DFT results

crystal; space group; functional; result
AuAsS4; P-1; r²SCAN+rVV10; "principal EFG component Vzz at the As site -3.85 ×10²¹ V/m²; EFG asymmetry parameter η at the As site 0.45; absolute value of eQV_zz/h at the arsenic nucleus 29.0 MHz; highest nuclear quadrupole resonance frequency of arsenic 15.0 MHz"
Fe5B2P; I4/mcm; r²SCAN; "principal EFG component Vzz at the B site -0.08 ×10²¹ V/m²; EFG asymmetry parameter η at the B site 0.91; absolute value of eQV_zz/h at the boron nucleus 0.082 MHz; highest nuclear quadrupole resonance frequency of boron 0.046 MHz; principal EFG component Vzz at the P site 2.65 ×10²¹ V/m²; EFG asymmetry parameter η at the P site 0.00"
potassium cerium uranium nitride (K2CeUN4); P2/m; r²SCAN; "principal EFG component Vzz at the Ce site 36.1 ×10²¹ V/m²; EFG asymmetry parameter η at the Ce site 0.49; principal EFG component Vzz at the U site 74.3 ×10²¹ V/m²; EFG asymmetry parameter η at the U site 0.41"
Zr2Pt2Au; P4/mbm; r²SCAN; "principal EFG component Vzz at the Zr site 7.12 ×10²¹ V/m²; EFG asymmetry parameter η at the Zr site 0.70; absolute value of eQV_zz/h at the zirconium nucleus 30.3 MHz; highest nuclear quadrupole resonance frequency of zirconium 8.42 MHz"
Mg7Ag2; P-3m1; r²SCAN; "principal EFG component Vzz at the Ag site 1.53 ×10²¹ V/m²; EFG asymmetry parameter η at the Ag site 0.00"
ordered KNa0.5Li0.5Se; Ibam; r²SCAN+rVV10; "principal EFG component Vzz at the Se site 2.34 ×10²¹ V/m²; EFG asymmetry parameter η at the Se site 0.29"
calcium palladium copper antimonide (Ca2PdCu3Sb4); P-4m2; r²SCAN; "principal EFG component Vzz at the Ca site 0.66 ×10²¹ V/m²; EFG asymmetry parameter η at the Ca site 0.68; absolute value of eQV_zz/h at the calcium nucleus 0.650 MHz; highest nuclear quadrupole resonance frequency of calcium 0.133 MHz; principal EFG component Vzz at the Pd site 0.42 ×10²¹ V/m²; EFG asymmetry parameter η at the Pd site 0.00"
Cr5RuRh6; Immm; r²SCAN; "principal EFG component Vzz at the Ru site -1.91 ×10²¹ V/m²; EFG asymmetry parameter η at the Ru site 0.11; absolute value of eQV_zz/h at the ruthenium nucleus 21.3 MHz; highest nuclear quadrupole resonance frequency of ruthenium 6.36 MHz"
double perovskite ReLa2LiO6; -; r²SCAN; "principal EFG component Vzz at the Li site 0.068 ×10²¹ V/m²; EFG asymmetry parameter η at the Li site 0.22; absolute value of eQV_zz/h at the lithium nucleus 0.066 MHz; highest nuclear quadrupole resonance frequency of lithium 0.033 MHz; principal EFG component Vzz at the La site -9.40 ×10²¹ V/m²; EFG asymmetry parameter η at the La site 0.61"
Y-Mo-Ru compound Y2MoRu3; R-3m; r²SCAN; "principal EFG component Vzz at the Ru site 5.18 ×10²¹ V/m²; EFG asymmetry parameter η at the Ru site 0.16; absolute value of eQV_zz/h at the ruthenium nucleus 57.6 MHz; highest nuclear quadrupole resonance frequency of ruthenium 17.2 MHz"
Ca2TaMoO6; P21/c; r²SCAN+U; "principal EFG component Vzz at the Ca site -2.35 ×10²¹ V/m²; EFG asymmetry parameter η at the Ca site 0.31; absolute value of eQV_zz/h at the calcium nucleus 2.32 MHz; highest nuclear quadrupole resonance frequency of calcium 0.492 MHz; principal EFG component Vzz at the Mo site -1.19 ×10²¹ V/m²; EFG asymmetry parameter η at the Mo site 0.70"
Sr2HoSbO6; P21/c; r²SCAN; "principal EFG component Vzz at the Sr site -4.61 ×10²¹ V/m²; EFG asymmetry parameter η at the Sr site 0.47; absolute value of eQV_zz/h at the strontium nucleus 34.0 MHz; highest nuclear quadrupole resonance frequency of strontium 5.56 MHz; principal EFG component Vzz at the Sb site 0.78 ×10²¹ V/m²; EFG asymmetry parameter η at the Sb site 0.87"